Compound	Space group	Theory	Remark	Result
RbLi2YCl6	R-3	HSE06	-	conventional cell volume (hexagonal axes) 889.6 Å³; number of atoms in the cell 30
Mg2ZrCu	P4/mmm	r2SCAN	-	conventional cell volume 75.32 Å³; number of formula units Z 1
BaCaRu2Ge2	P4mm	r2SCAN	-	conventional cell volume 141.7 Å³; number of formula units Z 1; volume per atom 23.61 Å³
Zn5Se3STe	Cm	Stillinger-Weber (force field)	-	conventional cell volume 468.1 Å³; number of atoms in the cell 20
Cd4S3Se	Cm	Stillinger-Weber (force field)	-	conventional cell volume 408.3 Å³; number of formula units Z 2
InAlGa2As4	Amm2	PBEsol	-	conventional cell volume (16 atoms) 384.5 Å³
MgPtCu2	I-4m2	r2SCAN	-	conventional cell volume 109.3 Å³; number of atoms in the cell 8
BiZn6IO12	Pa-3	r2SCAN+rVV10	-	conventional cell volume 912.8 Å³; number of formula units Z 4
Gd6TeO12	R-3	HISS	-	conventional cell volume (hexagonal axes) 802.2 Å³; number of atoms in the cell 57
CsLiSnN2	P-4m2	PBEsol+D3(BJ)	-	conventional cell volume (Z = 1) 91.98 Å³
wurtzite indium nitride	-	r2SCANh	-	conventional cell volume 61.72 Å³; number of atoms in the cell 4
praseodymium tetraboride (PrB4)	P4/mbm	r2SCAN	-	conventional cell volume (20 atoms) 219.6 Å³
MoPt12Zn3	P4/mmm	r2SCAN	-	conventional cell volume 238.1 Å³; number of atoms in the cell 16
Be2ZnSSe2	Cmc21	r2SCAN	-	conventional cell volume (24 atoms) 429.2 Å³; volume per atom 17.88 Å³
La2Zr2O5Te2	I4/mmm	r2SCAN+D3(BJ)-ATM	-	conventional cell volume 454.1 Å³; number of formula units Z 2
Nb2Se5	C2/m	MACE-MPA-0 (machine-learned potential)	doubtful: it relaxed to a cell whose proportions differ from the given one's by over 8%	conventional cell volume 494.2 Å³; number of formula units Z 2; volume per atom 35.30 Å³